Compound, Symmetry, System, Theory, Remark, Result, expt.
AlB2-type HfB2, P6/mmm, +3% [0001] uniaxial strain, r²SCAN, without LO-TO splitting, highest zone-center phonon 833 cm-1, -
Cs4OF2, Pbam, -, r²SCAN+rVV10, -, electron mass (along c) 0.40 m_e; electron mass (along a) 0.46 m_e; electron mass (along b) 0.52 m_e, -
ZnH4C4O4, C2/c, -, HSE, -, electronic permittivity 2.40; refractive index 1.55; birefringence 0.139; reflectance below the gap 0.046; electronic polarisability 10.2 Å³ per formula unit, -
NbScO4, Pnc2, hole carriers, HSE06 + spin-orbit coupling, "The holes are so heavy that they may hop rather than move in bands, which the calculation assumes", highest power factor over relaxation time (300 K) 17 ×10¹⁰ W/(m K² s); highest power factor over relaxation time (600 K) 29 ×10¹⁰ W/(m K² s); highest power factor over relaxation time (900 K) 34 ×10¹⁰ W/(m K² s), -
Co2LiP2, I4/mmm, lattice parameters set to MgCo2P2 values, r²SCAN, -, lowest optical phonon at the zone centre (negative if imaginary) 218.7 cm⁻¹, -
MoO5P, Cc, at a temperature of 300 K, r²SCAN+U, -, lattice thermal conductivity 5.3 W/(m K); isotopically pure lattice thermal conductivity 5.3 W/(m K); lattice thermal conductivity in 100 nm grains 3.7 W/(m K); lattice thermal diffusivity 2.4 mm²/s; isochoric heat capacity 2.19 MJ/(m³ K); heat capacity weighted anharmonic linewidth percent of frequency 1.7, -
hexagonal TaB2(0001) deposited on cubic ZrO2(111), -, -, r²SCAN+rVV10 with HSE06 band edges, this method failed a lab check: a barrier's change between two metals on one substrate, electron barrier 0.971 eV; hole barrier 4.02 eV, -
Ba3YInS6, R-3c, -, r²SCAN+rVV10, -, vibrational free energy (50 K) 30 meV/atom; vibrational free energy (100 K) 25 meV/atom; vibrational free energy (200 K) 5 meV/atom; vibrational free energy (298 K) -26 meV/atom; vibrational free energy (600 K) -164 meV/atom; vibrational free energy (1000 K) -407 meV/atom, -
β-brass (ZnCu), -, -, r²SCAN0, -, bulk modulus 126 GPa, bulk modulus 116 GPa
Zr6Hf3N, Cmc2_1, -, r²SCAN, -, shear modulus 59.5 GPa; Young's modulus 151 GPa; Poisson ratio 0.27; density 8.60 g/cm³; hydrostatic bulk modulus 111 GPa; universal anisotropy index 0.01, -
BeCaPH, P3m1, -, r²SCAN, -, electron effective mass 0.54 m_e, -
Sc5AlSb2, I4/mcm, -, r²SCAN, -, formation energy -0.80 eV/atom, -
AlBPSb, Pm, -1% equibiaxial strain in (001), GGA-PBEsol, -, "energy relative to the unstrained cell 1.331 meV/atom; mean in-plane stress, positive in tension -0.987 GPa", -
GaRhTi6, Amm2, -, r²SCAN, -, magnetic moment 0.00 μB/atom, -
Ba4RhO6, R-3c, -, r²SCAN, -, mean Bader charge (Ba) 1.52 e; mean Bader charge (Rh) 1.45 e; mean Bader charge (O) -1.25 e, -
largely disordered Sr3Rh on amorphous HfO2 with 7 O/nm² between them, -, -, r²SCAN with HSE06 band edges, a learned potential made the glass; doubtful, hole barrier 4.621 eV, -
Sc2CO, R-3m, -, "r²SCAN, for the best-conducting or the mean polarisation", -, photon energy at which transitions between bands give an ε2 of 1 for the best-conducting or the mean polarisation 0.46 eV, -
MgTe2O5, Pbcn, electrons, HSE06 + spin-orbit coupling, -, Seebeck coefficient at 300 K (doping 1e+18 per cm³) -527 μV/K; Seebeck coefficient at 300 K (doping 1e+19 per cm³) -332 μV/K; Seebeck coefficient at 300 K (doping 1e+20 per cm³) -158 μV/K; Seebeck coefficient at 300 K (doping 1e+21 per cm³) -49 μV/K, -
Sr12P6O, R-3, -, HSE, -, theoretical band gap 0.00 eV, -
thiospinel CoNi2S4, Fd-3m, -, r²SCAN, -, shear modulus 45 GPa; Young's modulus 115 GPa, -
Cu2SrSiSe4, I-42m, -, MACE-MPA-0 (machine-learned potential), -, lowest optical phonon at the zone centre (negative if imaginary) 27.97 cm⁻¹, -
CdPbSb2, I-42d, -, GGA-PBEsol, -, volume 35.8 Å³/atom, -
PdZr3O, Cmcm, -, r²SCAN, -, elastic constant (C11) 273 GPa; elastic constant (C12) 116 GPa; elastic constant (C13) 108 GPa; elastic constant (C22) 242 GPa; elastic constant (C23) 108 GPa; elastic constant (C33) 262 GPa, -
TiIrCoAl, F-43m, on the lattice of HfIrCoAl, GGA-PBEsol, without LO-TO splitting, highest zone-center phonon 275 cm-1, -